First-principles data

Q: What does r2SCAN+rVV10 give for Br2 Se1 Sr2 in C2/m, no. 12?
A: The cell volume V (Z = 2) is 339.4 Å³ and the volume per atom is 33.94 Å³.

Q: What does DFT-PBEsol give for Li2 Nb1 O6 Os1 in R-3, no. 148?
A: The unit-cell volume (hexagonal axes, 30 atoms) is 310.8 Å³ and the volume per atom is 10.36 Å³.

Q: What does DFT (r2SCAN) give for Pt1 Si1 Y2 in P2₁/m, no. 11?
A: The volume of the unit cell is 180.1 Å³ and the number of formula units Z is 2.

Q: What does DFT (r2SCAN) give for Ag2 Au1 Cd1 in Fm-3m, no. 225?
A: The volume of the conventional unit cell is 289.0 Å³ and the number of atoms in the cell is 16.

Task: estimate the r2SCAN+rVV10 result for Tl₂(C₂H₂O₄)(C₂O₄) in P2₁/c, no. 14.
Answer: cell volume V 392.6 Å³ and number of formula units Z 2

Task: estimate the mBEEF result for AcCuSeO6 in P312.
Answer: unit cell volume (9 atoms) 117.0 Å³

Task: estimate the DFT-PBE result for Al1 Co1 Ga1 Ru1 in P4mm, no. 99.
Answer: unit cell volume 51.28 Å³, number of formula units Z 1 and volume per atom 12.82 Å³

Q: What does r2SCAN+rVV10 give for O6 Pd1 Se2 in P2₁/c, no. 14?
A: The unit cell volume (Z = 2) is 241.4 Å³ and the volume per atom is 13.41 Å³.

Task: estimate the DFT-PBE result for Na1 Nb1 O2 in P6₃/mmc, no. 194.
Answer: cell volume V 89.44 Å³ and number of formula units Z 2

Q: What does DFT (r2SCAN) give for K2SrCd2S4 in C2/m?
A: The volume of the unit cell (Z = 2) is 498.0 Å³ and the volume per atom is 27.67 Å³.

Q: What does DFT (LDA) give for Pb1 S5 Sn4 in I4/mmm, no. 139?
A: The cell volume V (Z = 2) is 476.8 Å³.

Task: estimate the DFT (r2SCAN) result for Mo3 N5 Nb2 in P-6m2, no. 187.
Answer: unit cell volume 104.1 Å³ and number of formula units Z 1